Computed values

Task: estimate the HISS result for orthorhombic ordered Ga$_2$Te$_{0.75}$Se$_{0.25}$ (Amm2).
Answer: near-Fermi-level density of states (DOS, window half-width ≈ 0.4 eV) 0.225 states/eV per atom

Q: What does DFT-PBEsol give for tetragonal Mn$_2$FeAl$_3$ (P4/mmm)?
A: The near-Fermi-level density of states (DOS, window half-width ≈ 0.4 eV) is 0.875 states/eV per atom, the largest local magnetic moment (spin contribution) is 2.067 μB, the magneto-crystalline anisotropy energy per atom (positive values indicate an easy axis) is 0.082 meV per atom, the magnetocrystalline anisotropy constant K (K > 0 for an easy axis) is 1.074 MJ/m³ and the μ$_{orb}$ of the most magnetic element is 0.043 μB.

Task: estimate the DFT-PBEsol result for rhombohedral Ta$_2$V$_3$Ni (R$\bar{3}$m).
Answer: near-Fermi-level density of states (DOS, window half-width ≈ 0.4 eV) 1.124 states/eV per atom

Q: What does WC give for tetragonal LaPd$_4$Ge$_2$ (P4$_2$/mnm)?
A: The near-Fermi-level density of states (DOS, window half-width ≈ 0.4 eV) is 0.552 states/eV per atom.

Q: What does DFT (LDA) give for In substituting for Mg (next to 8 Mg and 4 Sc) in Mg5Sc4 (I4/mmm) (20% In)?
A: The near-Fermi-level density of states (DOS, window half-width ≈ 0.4 eV) is 0.922 states/eV per atom.

Q: What does hybrid DFT (HSE06) give for a neutral hydrogen interstitial in tetragonal Ti$_3$CuZn$_2$ (P4/mmm) (24-atom cell)?
A: The near-Fermi-level density of states (DOS, window half-width ≈ 0.4 eV) is 0.719 states/eV per atom.

Task: estimate the HISS result for niobium at the platinum position (site 1 of 2) in trigonal SnPt$_3$Se$_8$ (P$\bar{3}$m1) (1 in 9).
Answer: near-Fermi-level density of states (DOS, window half-width ≈ 0.4 eV) 0.108 states/eV per atom

Task: estimate the r²SCAN+rVV10 result for Ti5Nb5Mo2 (C2/m).
Answer: near-Fermi-level density of states (DOS, window half-width ≈ 0.4 eV) 1.351 states/eV per atom

Task: estimate the r²SCAN+D3(BJ) result for a neutral niobium monovacancy (site 1 of 3) in trigonal TaNb$_3$VN$_5$ (P3m1) (40-atom cell).
Answer: near-Fermi-level density of states (DOS, window half-width ≈ 0.4 eV) 0.215 states/eV per atom

Task: estimate the r²SCAN+rVV10 result for a neutral Ni vacancy in CaFe2Ni3 (P6/mmm) (36-atom cell).
Answer: near-Fermi-level density of states (DOS, window half-width ≈ 0.4 eV) 0.523 states/eV per atom, DOS spin polarization near E$_F$ -48.38 %, net spin magnetic moment per cell 44.51 μB and largest local magnetic moment (spin contribution) 3.062 μB

Q: What does hybrid DFT (HSE06) give for TaSnSi4CGe5 (R3)?
A: The near-Fermi-level density of states (DOS, window half-width ≈ 0.4 eV) is 0.296 states/eV per atom.

Task: estimate the HSE12s result for tetragonal Zr$_2$Ag$_3$ (I4/mmm).
Answer: near-Fermi-level density of states (DOS, window half-width ≈ 0.4 eV) 0.415 states/eV per atom

Task: estimate the DFT (LDA) result for tin at the aluminum position (next to 12 Al) in rhombohedral Cu$_2$Al$_5$ (R$\bar{3}$m) (1 in 35).
Answer: near-Fermi-level density of states (DOS, window half-width ≈ 0.4 eV) 0.355 states/eV per atom

Task: estimate the hybrid DFT (HSE06) result for monoclinic Pt$_5$Ag$_6$ (Cm).
Answer: near-Fermi-level density of states (DOS, window half-width ≈ 0.4 eV) 0.354 states/eV per atom

Task: estimate the TM result for hafnium at the titanium position in cubic Ti$_6$Al$_2$N (Fm$\bar{3}$m) (1 in 24).
Answer: near-Fermi-level density of states (DOS, window half-width ≈ 0.4 eV) 1.026 states/eV per atom

Task: estimate the mBEEF result for La substituting for Ba in BaMg2 (P63/mmc) (1 in 12).
Answer: near-Fermi-level density of states (DOS, window half-width ≈ 0.4 eV) 0.777 states/eV per atom